r2SCAN + SOC run on Bi3ScO6 (P21/c), holes finished: Seebeck coefficient at 300 K (doping 1e+18 per cm³) = 610 μV/K, Seebeck coefficient at 300 K (doping 1e+19 per cm³) = 414 μV/K, Seebeck coefficient at 300 K (doping 1e+20 per cm³) = 238 μV/K, Seebeck coefficient at 300 K (doping 1e+21 per cm³) = 102 μV/K
rev-vdW-DF2 run on SnSHCl (R3m) (remark: doubtful: it relaxed to a cell whose proportions differ from the given one's by over 8%) finished: volume = 18.1 Å³ per atom
r2SCAN run on Ti3Ag2Ge3 (Cmcm) finished: formation energy = -0.24 eV per atom
r2SCAN run on Sr2ZrF8 (I-42m) finished: electron density of states mass = 5.7 m_e, effective density of conduction states at 300 K = 3.5e+20 per cm³, distance to the next conduction band = 0.53 eV, hole mass = 7.2 m_e, hole density of states mass = 16 m_e, effective density of valence states at 300 K = 1.6e+21 per cm³
HSE06 run on Nb2Pd3Se8 (Pbam), N on Se's site, site 4g at 0.03 0.84 0 finished: transition level above valence band (+1/-1) = 0.42 eV, transition level below conduction band (+1/-1) = 0.58 eV
PET-OMat-S (machine-learned potential) run on strontium zinc oxide (R-3m) finished: lowest optical phonon at the zone centre (negative if imaginary) = 46.62 cm⁻¹
r2SCAN and HSE06 run on Ba2CuTeO6 (I4/mmm) finished: strongest infrared line = 584 cm-1, strongest infrared line's intensity = 2441 km/mol, total infrared intensity = 7665 km/mol, highest polar longitudinal frequency = 712 cm-1
r2SCAN+rVV10 with HSE06 band edges run on Hg2ZnTe3 (Cc), Te-on-Hg antisite defect, site 4a: 0 0.08 0 finished: unpaired electrons (charge +2) = 0.00, unpaired electrons (charge +1) = 1, unpaired electrons (charge 0) = 0.00